Calculated properties

| Compound | Space group | Theory | Result |
|---|---|---|---|
| V3W3Al2 | R32 | r2SCAN | principal component of the electric field gradient at the vanadium site -0.74 ×10²¹ V/m²; ηQ(V) 0.28; magnitude of the V quadrupole coupling constant 0.934 MHz; highest V NQR frequency 0.198 MHz; principal component of the electric field gradient at the tungsten site 26.8 ×10²¹ V/m²; ηQ(W) 0.23 |
| BaCr10S16 | P-1 | r2SCAN | principal component of the electric field gradient at the barium site -5.45 ×10²¹ V/m²; ηQ(Ba) 0.12; magnitude of the Ba quadrupole coupling constant 31.1 MHz; highest Ba NQR frequency 15.6 MHz |
| CrRh6Ir | P4/mmm | r2SCAN | principal component of the electric field gradient at the chromium site -1.49 ×10²¹ V/m²; magnitude of the Cr quadrupole coupling constant 5.42 MHz; highest Cr NQR frequency 2.71 MHz |
| CrRu3 | P63/mmc | r2SCAN | principal component of the electric field gradient at the chromium site -0.93 ×10²¹ V/m²; ηQ(Cr) 0.00; magnitude of the Cr quadrupole coupling constant 3.39 MHz; highest Cr NQR frequency 1.69 MHz; principal component of the electric field gradient at the ruthenium site 0.41 ×10²¹ V/m²; ηQ(Ru) 0.49 |
| C32H36Br2N4 | P-1 | r2SCAN+rVV10 | principal component of the electric field gradient at the bromine site 74.8 ×10²¹ V/m²; ηQ(Br) 0.08; magnitude of the Br quadrupole coupling constant 558 MHz; highest Br NQR frequency 279 MHz |
| C12H13NO3RuSi | P-1 | r2SCAN+rVV10 | principal component of the electric field gradient at the nitrogen site -5.19 ×10²¹ V/m²; ηQ(N) 0.16; magnitude of the N quadrupole coupling constant 2.57 MHz; highest N NQR frequency 2.03 MHz; principal component of the electric field gradient at the ruthenium site 17.6 ×10²¹ V/m²; ηQ(Ru) 0.43 |
| K3YSb2Te6 | C2/m | r2SCAN+rVV10 | principal component of the electric field gradient at the yttrium site 1.42 ×10²¹ V/m²; ηQ(Y) 0.04; principal component of the electric field gradient at the antimony site -1.08 ×10²¹ V/m²; ηQ(Sb) 0.02; magnitude of the Sb quadrupole coupling constant 14.2 MHz; highest Sb NQR frequency 4.26 MHz |
| SrCu3In3 | Pmmn | r2SCAN | principal component of the electric field gradient at the strontium site 0.94 ×10²¹ V/m²; ηQ(Sr) 0.39; magnitude of the Sr quadrupole coupling constant 6.90 MHz; highest Sr NQR frequency 1.14 MHz |
| VWRhPt | Pmmm | r2SCAN | principal component of the electric field gradient at the vanadium site 2.94 ×10²¹ V/m²; ηQ(V) 0.09; magnitude of the V quadrupole coupling constant 3.69 MHz; highest V NQR frequency 0.791 MHz |
| BiSnMoO6 | P42nm | r2SCAN+U | principal component of the electric field gradient at the molybdenum site -5.84 ×10²¹ V/m²; ηQ(Mo) 0.54; magnitude of the Mo quadrupole coupling constant 3.10 MHz; highest Mo NQR frequency 0.886 MHz |
| Co2Ga | Pnma | r2SCAN | principal component of the electric field gradient at the gallium site 3.39 ×10²¹ V/m²; ηQ(Ga) 0.60; magnitude of the Ga quadrupole coupling constant 14.0 MHz; highest Ga NQR frequency 7.41 MHz |
| NaVI4 | P-1 | r2SCAN+U+rVV10 | principal component of the electric field gradient at the sodium site -0.33 ×10²¹ V/m²; ηQ(Na) 0.33; magnitude of the Na quadrupole coupling constant 0.836 MHz; highest Na NQR frequency 0.425 MHz; principal component of the electric field gradient at the vanadium site -6.73 ×10²¹ V/m²; ηQ(V) 0.41 |
| La6CoIrAu2 | P21/c | r2SCAN | principal component of the electric field gradient at the cobalt site 4.61 ×10²¹ V/m²; ηQ(Co) 0.99; magnitude of the Co quadrupole coupling constant 46.8 MHz; highest Co NQR frequency 8.96 MHz |
| Rb2PaMoO6 | I4/mmm | r2SCAN | principal component of the electric field gradient at the rubidium site -1.80 ×10²¹ V/m²; ηQ(Rb) 0.00; magnitude of the Rb quadrupole coupling constant 5.81 MHz; highest Rb NQR frequency 2.90 MHz; principal component of the electric field gradient at the molybdenum site -4.83 ×10²¹ V/m²; ηQ(Mo) 0.00 |
| LiBa2Ag4Al5 | Amm2 | r2SCAN | principal component of the electric field gradient at the lithium site 0.12 ×10²¹ V/m²; ηQ(Li) 0.51; magnitude of the Li quadrupole coupling constant 0.115 MHz; highest Li NQR frequency 0.060 MHz |
| PbSn2I6 | R-3m | r2SCAN+rVV10 | principal component of the electric field gradient at the lead site 0.75 ×10²¹ V/m²; ηQ(Pb) 0.00; principal component of the electric field gradient at the tin site 0.84 ×10²¹ V/m²; ηQ(Sn) 0.00 |
| LiSrTa2O6(OH) | Ama2 | r2SCAN | principal component of the electric field gradient at the lithium site 0.169 ×10²¹ V/m²; ηQ(Li) 0.40; magnitude of the Li quadrupole coupling constant 0.163 MHz; highest Li NQR frequency 0.084 MHz; principal component of the electric field gradient at the strontium site -1.88 ×10²¹ V/m²; ηQ(Sr) 0.40 |
| Y3ZnGa3Sn2 | P-62m | r2SCAN | principal component of the electric field gradient at the yttrium site 2.47 ×10²¹ V/m²; ηQ(Y) 0.44; principal component of the electric field gradient at the zinc site -1.75 ×10²¹ V/m²; ηQ(Zn) 0.00; magnitude of the Zn quadrupole coupling constant 5.16 MHz; highest Zn NQR frequency 1.55 MHz |
| La3CuAg2In3 | P-62m | r2SCAN | principal component of the electric field gradient at the lanthanum site 1.97 ×10²¹ V/m²; ηQ(La) 0.98; magnitude of the La quadrupole coupling constant 9.82 MHz; highest La NQR frequency 1.89 MHz; principal component of the electric field gradient at the copper site -0.99 ×10²¹ V/m²; ηQ(Cu) 0.00 |
| Ti3Nb2Ga | P-3m1 | r2SCAN | principal component of the electric field gradient at the niobium site -0.70 ×10²¹ V/m²; ηQ(Nb) 0.00; magnitude of the Nb quadrupole coupling constant 5.45 MHz; highest Nb NQR frequency 0.908 MHz; principal component of the electric field gradient at the gallium site -1.86 ×10²¹ V/m²; ηQ(Ga) 0.00 |
| RbTlWCl6 | P-31c | r2SCAN+U+rVV10 | principal component of the electric field gradient at the tungsten site 31.5 ×10²¹ V/m²; ηQ(W) 0.00; principal component of the electric field gradient at the chlorine site 12.9 ×10²¹ V/m²; ηQ(Cl) 0.25; magnitude of the Cl quadrupole coupling constant 25.5 MHz; highest Cl NQR frequency 12.9 MHz |
| ScNi12 | I4/mmm | r2SCAN | principal component of the electric field gradient at the scandium site -0.33 ×10²¹ V/m²; ηQ(Sc) 0.00; magnitude of the Sc quadrupole coupling constant 1.73 MHz; highest Sc NQR frequency 0.372 MHz |
| Li2LaAtO6 | R-3 | r2SCAN | principal component of the electric field gradient at the lithium site 0.168 ×10²¹ V/m²; ηQ(Li) 0.00; magnitude of the Li quadrupole coupling constant 0.163 MHz; highest Li NQR frequency 0.081 MHz; principal component of the electric field gradient at the lanthanum site -19.0 ×10²¹ V/m²; ηQ(La) 0.00 |
| TiNiRuRh | Pmmm | r2SCAN | principal component of the electric field gradient at the rhodium site -4.38 ×10²¹ V/m²; ηQ(Rh) 0.37 |